r2SCAN meta-GGA gives YSc3B4O12 (space group P-1) a highest LO frequency of the IR-active modes of 1382 cm^-1. r2SCAN meta-GGA predicts that Ca2CdTeO6 (space group P21/c) has a highest LO frequency of the IR-active modes of 728 cm^-1. r²SCAN and r²SCAN+rVV10 predicts that AuAgBaSiTe4 (space group C2) has a highest LO frequency of the IR-active modes of 364 cm^-1. r2SCAN meta-GGA gives BeZnSe2 (space group P-4m2) a highest LO frequency of the IR-active modes of 543 cm^-1. r²SCAN and r²SCAN+rVV10 gives Bi2TeS2 (space group R3m) a highest LO frequency of the IR-active modes of 245 cm^-1. r²SCAN+U and HSE06 gives Cr2BeO4 (space group Pnma) a highest LO frequency of the IR-active modes of 1013 cm^-1. r²SCAN+U and HSE06 predicts that MnZnF5 (space group C2/c) has a highest LO frequency of the IR-active modes of 732 cm^-1. r²SCAN+U and HSE06 gives NiZn2SeO6 (space group C2/c) a highest LO frequency of the IR-active modes of 755 cm^-1. r²SCAN and r²SCAN+rVV10 gives BeCdSn2As4 (space group I-4) a highest LO frequency of the IR-active modes of 488 cm^-1. r²SCAN and HSE06 gives BiGdO3 (space group R-3) a highest LO frequency of the IR-active modes of 611 cm^-1. r²SCAN and r²SCAN+rVV10 predicts that antiperovskite Sr3SbN (space group Pm-3m) has a highest LO frequency of the IR-active modes of 361 cm^-1. r²SCAN and r²SCAN+rVV10 gives Cs2S5 (space group P212121) a highest LO frequency of the IR-active modes of 512 cm^-1. r2SCAN meta-GGA gives Ba2ZnO3 (space group C2/c) a highest LO frequency of the IR-active modes of 613 cm^-1. r²SCAN+U and HSE06 gives UMnO4 (space group Imma) a highest LO frequency of the IR-active modes of 778 cm^-1. r²SCAN and r²SCAN+rVV10 gives Au3Rb3Sb2 (space group R-3m) a highest LO frequency of the IR-active modes of 195 cm^-1. r²SCAN+U and HSE06 gives Co3Mg2O8 (space group P-1) a highest LO frequency of the IR-active modes of 768 cm^-1.